Calculated properties

Calculations on InGeTe (R$\bar{3}$m) with LDA yield a volume of the unit cell (hexagonal axes, Z = 6) of 539.4 Å³. Calculations on Ba4Y2Fe2O11 (Pmc21) with r2SCAN yield a volume of the unit cell (38 atoms) of 595.1 Å³. Calculations on BaNi3Zn2 (P6/mmm) with r2SCAN yield a volume of the unit cell of 96.95 Å³ and a number of formula units Z of 1. Calculations on Ti$_{10}$B$_5$CSi$_4$ (Pm) with r2SCAN+D3(BJ) yield a volume of the unit cell (Z = 1) of 261.1 Å³. With r2SCAN+rVV10, we obtain for Sr3Cl2F4 (I4/mmm) a volume of the unit cell (Z = 2) of 328.7 Å³ and a volume per atom of 18.26 Å³. With PBEsol, we obtain for indium gallium antimonide (InGaSb$_2$) (P3m1) a volume of the unit cell of 126.3 Å³ and a number of formula units Z of 1. Calculations on scandium rhodium indium silicide (Sc$_3$RhIn$_3$Si$_2$) (P$\bar{6}$2m) with PET-OMAD-S (machine-learned potential) yield a volume of the unit cell (9 atoms) of 170.4 Å³. Calculations on BP (R$\bar{3}$m) with PBE+D3(BJ) yield a volume of the unit cell (hexagonal axes) of 137.9 Å³ and a number of atoms in the cell of 12. Calculations on the Pu-Os compound PuOs$_2$ (Fd$\bar{3}$m) with r2SCAN yield a volume of the unit cell (Z = 8) of 432.7 Å³. Calculations on Zn$_6$SSe$_5$ (Cm) with optB88-vdW yield a volume of the unit cell (24 atoms) of 562.2 Å³ and a volume per atom of 23.43 Å³. Calculations on the Sr-Cu-Ga compound SrCu$_2$Ga (C2/m) with r2SCAN yield a volume of the unit cell of 165.7 Å³, a number of atoms in the cell of 8 and a volume per atom of 20.71 Å³. Calculations on the Ta-Pt compound Ta$_4$Pt (P$\bar{1}$) with r2SCAN yield a volume of the unit cell of 86.86 Å³ and a number of atoms in the cell of 5. Calculations on the V-Co-Ni-Cu compound V$_4$CoNi$_3$Cu$_4$ (Pm) with r2SCAN yield a volume of the unit cell (Z = 3) of 415.4 Å³. Calculations on calcium gold germanide (Ca$_2$AuGe) (Fm$\bar{3}$m) with r2SCAN yield a volume of the unit cell of 376.6 Å³, a number of atoms in the cell of 16 and a volume per atom of 23.54 Å³. Calculations on C15 TiCo$_2$ (Fd$\bar{3}$m) with PBE yield a volume of the unit cell of 293.4 Å³, a number of atoms in the cell of 24 and a volume per atom of 12.23 Å³. With MEAM (force field), we obtain for B2 NiAl (Pm$\bar{3}$m) a volume of the unit cell of 23.81 Å³ and a number of formula units Z of 1. With r2SCAN, we obtain for MgCdZn3Te5 (Imm2) a volume of the unit cell of 617.4 Å³ and a number of formula units Z of 2. Calculations on barium iridium oxide (Ba$_2$IrO$_6$) (Fm$\bar{3}$m) with PBEsol yield a volume of the unit cell (Z = 4) of 527.3 Å³ and a volume per atom of 14.65 Å³. With r2SCAN+rVV10, we obtain for Sr$_2$TeBrCl (P3m1) a volume of the unit cell of 166.9 Å³, a number of formula units Z of 1 and a volume per atom of 33.38 Å³. With r2SCAN, we obtain for niobium carbide (NbC$_6$) (R$\bar{3}$m) a volume of the unit cell (hexagonal axes) of 167.6 Å³ and a number of formula units Z of 3. With HSE06, we obtain for K6O2S (P-31m) a volume of the unit cell (9 atoms) of 277.6 Å³. Calculations on strontium palladium antimonide (Sr$_2$Pd$_3$Sb$_4$) (P$\bar{4}$m2) with r2SCAN yield a volume of the unit cell (Z = 1) of 231.0 Å³. With WC, we obtain for sodium copper niobium oxide (NaCuNb$_2$O$_6$) (R3) a volume of the unit cell (hexagonal axes) of 342.3 Å³, a number of formula units Z of 3 and a volume per atom of 11.41 Å³. With SevenNet-0 (machine-learned potential), we obtain for scandium aluminum nitride (Sc$_3$AlN$_4$) (P4/mmm) a volume of the unit cell (8 atoms) of 86.45 Å³. Calculations on the Fe-Cu compound FeCu (P4/mmm) with SevenNet-l3i5 (machine-learned potential) yield a volume of the unit cell of 23.83 Å³, a number of formula units Z of 1 and a volume per atom of 11.92 Å³. Calculations on lanthanum zinc nitride (La$_3$Zn$_2$N$_3$) (I4/mmm) with r2SCAN yield a volume of the unit cell of 287.4 Å³, a number of atoms in the cell of 16 and a volume per atom of 17.96 Å³. With BEEF-vdW, we obtain for Cu$_2$C$_4$N$_2$H$_4$IBr (P1) a volume of the unit cell (14 atoms) of 224.9 Å³. Calculations on BaCa2H5F (P-62m) with r2SCAN yield a volume of the unit cell (27 atoms) of 388.3 Å³. Calculations on zinc cadmium sulfide (ZnCd$_3$S$_4$) (I$\bar{4}$2m) with MACE-MPA-0 (machine-learned potential) yield a volume of the unit cell of 393.5 Å³ and a number of atoms in the cell of 16. Calculations on barium aluminum tin oxide (BaAl$_2$SnO$_6$) (I$\bar{4}$2m) with SevenNet-l3i5 (machine-learned potential) yield a volume of the unit cell (20 atoms) of 225.6 Å³ and a volume per atom of 11.28 Å³. With MACE-MPA-0 (machine-learned potential), we obtain for scheelite-type HfSiO$_4$ a volume of the unit cell (24 atoms) of 238.2 Å³ and a volume per atom of 9.924 Å³. Calculations on alpha-Co (P6$_3$/mmc) with CHGNet 0.3.0 (machine-learned potential) yield a volume of the unit cell of 21.79 Å³ and a number of atoms in the cell of 2.